DFT results

La3InPo6 in Cmc21, temperature: 900, bands: hse06, carriers: holes, doping: 19 / AMSET without the carriers' screening of phonons (r2SCAN's bands fitted to HSE06's, with spin-orbit coupling) / hole mobility at 900 K (AMSET): 15 cm2/V·s / AMSET hole mobility along the second-best axis at 900 K: 10 cm2/V·s / fraction of hole scattering due to polar phonons in the pure crystal at 900 K: 95 % / 1/τ$_{POP}$ (holes, pure crystal, 900 K): 182.7 per ps / hole mobility at p = 10¹⁹ cm⁻³ and 900 K (AMSET): 14 cm2/V·s / AMSET-predicted p-type electrical conductivity at a carrier density of 10¹⁹ cm⁻³ and T = 900 K: 26 S/cm